Calculated properties

Calculations on NaSc3Bi2Te2 (space group R-3m) with r2SCAN+rVV10 yield a unit cell volume (hexagonal axes, 24 atoms) of 664.3 Å³ and a volume per atom of 27.68 Å³.